Calculated properties

At the r2SCAN+rVV10 level, non-crystalline In22.1Sn7.9Mg7.5Si2O60.5 (remark: a learned potential made the glass) shows a volumetric mass density of 6.10 g/cm³.

At the r2SCAN+D3(BJ) level, AlGaI2S2 (space group Pc) shows a crystal density of 3.878 g/cm³, a mean nearest-neighbor separation of 2.352 Å, a lattice parameter a of 6.403 Å, a lattice parameter b of 9.046 Å, a lattice constant c of 6.405 Å and an interaxial angle β in the conventional cell of 106.8 deg.

At the PBEsol level, O16Sn7W (space group Immm) shows a crystal density of 7.17 g/cm³, an E_compound − E_competing phases of 45 meV/atom and a density of states at the Fermi level of 0.14 per eV per atom.

According to r2SCAN+rVV10, Sr24AgSi7O8 (space group Pm) has a crystal density of 4.13 g/cm³, an E_compound − E_competing phases of 16 meV/atom and a cohesive energy (E_coh) of 4.15 eV atom⁻¹.

According to PBEsol, In3NaP2Te2 (space group P-4m2) has a crystal density of 4.620 g/cm³, a mean nearest-neighbor separation of 2.672 Å, a lattice parameter a of 4.278 Å, a lattice constant c of 13.44 Å and an avg. NN distance at the Na site (4 neighbors) of 3.028 Å.

At the r²SCAN level, RbNa2BN2 (space group I4/mmm) shows a crystal density of 3.01 g/cm³, an E_compound − E_competing phases of -49 meV/atom and a cohesive energy (E_coh) of 3.76 eV atom⁻¹.

At the r²SCAN level, Ti7CrC8 (space group Fm-3m) shows a crystal density of 5.04 g/cm³, an E_compound − E_competing phases of 31 meV/atom, a cohesive energy (E_coh) of 6.89 eV atom⁻¹ and a density of states at the Fermi level of 0.34 per eV per atom.

According to r2SCAN+rVV10, KNO6W (space group P21) (no spin) has a crystal density of 4.56 g/cm³ and a cohesive energy (E_coh) of 5.06 eV atom⁻¹.

At the r2SCAN+rVV10 level, non-crystalline Al26.1Si12.6Ba3.4O38.2N19.7 (remark: a learned potential made the glass) shows a volumetric mass density of 3.28 g/cm³.

At the r²SCAN level, NbSbTaZr (space group I4/mmm) shows a crystal density of 10.18 g/cm³, a mean nearest-neighbor separation of 2.962 Å, a lattice parameter a of 5.095 Å, a lattice constant c of 12.23 Å and an avg. NN distance at the Ta site (10 neighbors) of 2.989 Å.

According to r2SCAN+U, CuO2Rh (space group P63/mmc) has a crystal density of 7.02 g/cm³ and an E_compound − E_competing phases of -49 meV/atom.

At the r²SCAN level, As2Mo6NdTe6 (space group R-3) shows a crystal density of 7.55 g/cm³, an E_compound − E_competing phases of 96 meV/atom and a density of states at the Fermi level of 0.34 per eV per atom.

At the r²SCAN level, GaMgO4Sc (space group R3m) shows a crystal density of 4.29 g/cm³, an E_compound − E_competing phases of 50 meV/atom and a cohesive energy (E_coh) of 5.80 eV atom⁻¹.

At the PBEsol level, URhSi5 (space group P4/mmm) shows a crystal density of 7.353 g/cm³, a mean nearest-neighbor separation of 2.552 Å, a lattice parameter a of 3.996 Å, a lattice constant c of 6.807 Å and an average first-shell bond length around the Si site of 2.770 Å.

According to r²SCAN, FNbO (space group R-3) has a crystal density of 5.48 g/cm³, an E_compound − E_competing phases of 75 meV/atom, a cohesive energy (E_coh) of 6.16 eV atom⁻¹ and a density of states at the Fermi level of 0.14 per eV per atom.

At the r2SCAN+D4 level, HfO4Te (space group Pca21) shows a crystal density of 8.01 g/cm³ and an E_compound − E_competing phases of 60 meV/atom.